| formula | space group | functional | result | observed |
|---|---|---|---|---|
| tetragonal Ga2AuLiS4 | I-4 | r2SCAN shifted to the HSE06 gap | ordinary index n_o at 589 nm (E ⊥ c) 2.62; index of refraction for c-polarized light (589 nm) 2.56 | - |
| trigonal Ta2SnBa3O9 | P-3m1 | r2SCAN shifted to the HSE06 gap | ordinary index n_o at 589 nm (E ⊥ c) 2.32; index of refraction for c-polarized light (589 nm) 2.24 | - |
| tetragonal AgSrSF | P4/nmm | r2SCAN shifted to the HSE06 gap | ordinary index n_o at 589 nm (E ⊥ c) 2.35; index of refraction for c-polarized light (589 nm) 2.30 | - |
| tetragonal CuRbPS4 | I4/mcm | r2SCAN+rVV10 shifted to the HSE06 gap | ordinary index n_o at 589 nm (E ⊥ c) 1.55; index of refraction for c-polarized light (589 nm) 2.09 | - |
| Au4Br3Cl | Cmm2 | r2SCAN+rVV10 shifted to the HSE06 gap | a-axis refractive index at 589 nm 2.61; b-axis refractive index at 589 nm 2.61; index of refraction for c-polarized light (589 nm) 2.44 | - |
| tetragonal CuCaF4 | I41/a | r2SCAN shifted to the HSE06 gap | ordinary index n_o at 589 nm (E ⊥ c) 1.50; index of refraction for c-polarized light (589 nm) 1.46 | - |
| B-type lutetium sesquioxide | - | r2SCAN shifted to the HSE06 gap | refractive index for 589 nm light polarised at an angle of 5° to the a-axis 2.00; refractive index at 589 nm for light polarized nearly perpendicular to the ab plane 2.04; b-axis refractive index at 589 nm 2.04 | refractive index 1.99 (B, at 589 nm) |
| triclinic VCuP2S6 | P1 | r2SCAN+rVV10 shifted to the HSE06 gap | refractive index at 589 nm at 32° to the c axis 2.67; index of refraction at 27° to the b-axis for a wavelength of 589 nm 3.30; refractive index for 589 nm light polarised at an angle of 16° to the a-axis 3.37 | - |
| trigonal HfH2P2O6 | P-3m1 | r2SCAN+rVV10 shifted to the HSE06 gap | ordinary index n_o at 589 nm (E ⊥ c) 1.72; index of refraction for c-polarized light (589 nm) 1.66 | - |
| monoclinic SrSnO3 (strontium tin oxide) | P21/m | r2SCAN shifted to the HSE06 gap | refractive index at 589 nm at 8° to the c axis 1.78; b-axis refractive index at 589 nm 1.80; refractive index at 589 nm nearly normal to the bc plane 1.92 | - |
| Cu2CdF8 | I422 | r2SCAN shifted to the HSE06 gap | ordinary index n_o at 589 nm (E ⊥ c) 1.71; index of refraction for c-polarized light (589 nm) 1.87 | - |
| Sr2PuCl8 | C2/m | r2SCAN+rVV10 shifted to the HSE06 gap | b-axis refractive index at 589 nm 1.78; refractive index at 589 nm for light polarized nearly perpendicular to the ab plane 1.83; refractive index for 589 nm light polarised at an angle of 5° to the a-axis 1.92 | - |